DFT results

## Ba2Pt6ZnSn in C2/m
DFT-r2SCAN results
total DOS at the Fermi energy calculated with SOC: 0.30 per eV per atom

## hexagonal Sc₄InSbN₂ in P6̄m2, No. 187
DFT-r2SCAN results
total DOS at the Fermi energy calculated with SOC: 0.48 per eV per atom